We ran r2SCAN+U on KCr3(SO4)2(OH)6 (R-3m) and found that its shear modulus is 43.5 GPa, its Young's modulus is 104 GPa, its Poisson ratio is 0.20, its density is 3.12 g/cm³, its hydrostatic bulk modulus is 51.0 GPa and its universal anisotropy index is 0.81.
When EuReH9 (P63/mmc) is calculated with r²SCAN, the hole mass (in the ab plane) is 20 m_e and the hole mass (along c) is 18 m_e.
When rutile ruthenium dioxide ((110) biaxial strain, ε = +3%) is calculated with DFT-LDA (remark: without LO-TO splitting), the highest zone-center phonon is 722 cm-1. In experiments on unstrained RuO2 (rutile, P42/mnm), the highest zone-centre phonon is 716 cm⁻¹ (single crystal, B2g, highest of Raman-active modes only, Raman scattering).
We ran HSE on KTlGe2H6 (Pm) and found that its calculated smallest direct gap is 2.798 eV, its shear modulus (Hill average) is 3.95 GPa, its Young's modulus (Hill average) is 10.37 GPa, its Poisson's ratio (Hill average) is 0.312, its longitudinal speed of sound in a polycrystal is 1.985 km/s and its transverse speed of sound in a polycrystal is 1.037 km/s.
When Fe5Zn3 (Cmmm) is calculated with r²SCAN, the magnetisation is 1.52 T and the spin polarisation at Fermi level is -52 %.
We ran r2SCAN+SOC on Ni6RhIr (P-6m2) and found that its spin magnetisation is 0.89 T.
When RbH2PO4·H2O (P21/c) is calculated with r2SCAN shifted to the HSE06 gap, the refractive index at long wavelengths is 1.50, the electronic permittivity is 2.24, the refractive index at 589 nm is 1.51, the birefringence at long wavelengths is 0.017, the birefringence at 589 nm is 0.018 and the Abbe number is 87.
When CuInZrTe3 (P21/m) is calculated with r2SCAN+rVV10, the energy above hull is 67 meV/atom, the cohesive energy is 3.99 eV/atom, the density is 6.40 g/cm³ and the formation energy with spin-orbit coupling is -0.599 eV/atom.
When GaAl4Sb5 (R3m) (temperature: 300) is calculated with Boltzmann equation in r2SCAN+rVV10, the mean lattice thermal conductivity at 300 K by the Boltzmann equation in r2SCAN is 37.68 W/(m K), the lattice thermal conductivity in r2SCAN with dispersion forces at 300 K in the worst direction is 29.06 W/(m K), the ratio of the lattice thermal conductivity in r2SCAN with dispersion forces at 300 K in the best direction to that in the worst is 1.44, the mean width of the phonons, as a share of their frequency, in r2SCAN with dispersion forces at 300 K is 0.3 % and the share of the lattice thermal conductivity that is tunnelling between modes at 300 K by the Boltzmann equation in r2SCAN is 0.28 %.
We ran r²SCAN on Cs3Cm(PO4)2 (P-3m1) and found that its hole mass (in the ab plane) is 7.8 m_e and its hole mass (along c) is 26 m_e.
When a B vacancy defect in AgBSe2 (I-42d) (optimal growth conditions for forming the defect) is calculated with r2SCAN with HSE06 band edges, the formation energy with Fermi level in mid gap is -0.51 eV.
When MnSnSb2O8 (Cmmm) is calculated with HSE, the sizes of the largest moments within atomic spheres (Mn) is 4.20 μB.
When IrBi2 (P21/c) is calculated with r2SCAN+rVV10, the plasma frequency is 1.13 eV, the rms Fermi velocity is 4.04 ×10⁵ m/s, the resistivity times mean free path is 163 ×10⁻¹⁶ Ω m², the lowest plasma frequency is 0.72 eV, the highest plasma frequency is 1.29 eV and the resistivity times mean free path along best axis is 128 ×10⁻¹⁶ Ω m².
When Li2NbO3 (Immm) is calculated with r²SCAN, the elastic constant (C44) is 118 GPa, the elastic constant (C55) is 73.3 GPa and the elastic constant (C66) is 105 GPa.
When Ag3RuCl8 (C222) is calculated with r2SCAN+rVV10, the formation energy is -0.70 eV/atom.
We ran r²SCAN on Sc2Pt5Au (Pbam) and found that its field gradient Vzz (Sc) is -0.35 ×10²¹ V/m², its field gradient's asymmetry (Sc) is 0.06, its quadrupole coupling size (Sc) is 1.87 MHz and its highest NQR line (Sc) is 0.400 MHz.
When MnRhPdAl (I-4m2) is calculated with r²SCAN, the field gradient Vzz (Mn) is -0.77 ×10²¹ V/m², the field gradient's asymmetry (Mn) is 0.00, the quadrupole coupling size (Mn) is 6.16 MHz, the highest NQR line (Mn) is 1.85 MHz, the field gradient Vzz (Rh) is 3.93 ×10²¹ V/m² and the field gradient's asymmetry (Rh) is 0.00.
When AcPdScSe3 (P21/m) is calculated with r²SCAN, the field gradient Vzz (Sc) is -1.67 ×10²¹ V/m², the field gradient's asymmetry (Sc) is 0.66, the quadrupole coupling size (Sc) is 8.89 MHz, the highest NQR line (Sc) is 1.82 MHz, the field gradient Vzz (Ac) is 12.9 ×10²¹ V/m² and the field gradient's asymmetry (Ac) is 0.20.
When PbGe (Imm2) is calculated with r²SCAN, the density of states within about 0.2 eV of the Fermi level is 0.178 states/eV per atom.
We ran DD-RSH-CAM on a Br atom occupying a S lattice site in 2H-molybdenum disulfide (P63/mmc) and found that its transition level above valence band (+1/0) is 0.88 eV, its transition level below conduction band (+1/0) is 0.60 eV, its transition level above valence band (0/-1) is 1.41 eV and its transition level below conduction band (0/-1) is 0.06 eV.
When an Al atom occupying a Mg lattice site in Cu2MgGeTe4 (I-42m) (optimal growth conditions for forming the defect) is calculated with r2SCAN+rVV10 with HSE06 band edges, the formation energy with Fermi level in mid gap is 0.33 eV.
When C14H15BrO3 (P21) is calculated with r2SCAN+rVV10, the nearest neighbours (C–H) is 1.08 Å, the nearest neighbours (C–O) is 1.21 Å, the nearest neighbours (C–C) is 1.39 Å and the nearest neighbours (C–Br) is 1.98 Å.
We ran GGA-PBEsol on SrRhGa3 (I4mm) and found that its lowest optical phonon at the zone centre (negative if imaginary) is 82.37 cm⁻¹.
We ran r²SCAN on Am6TeO12 (R-3) and found that its energy above hull is 35 meV/atom, its cohesive energy is 5.53 eV/atom, its density is 10.45 g/cm³ and its formation energy with spin-orbit coupling is -2.937 eV/atom.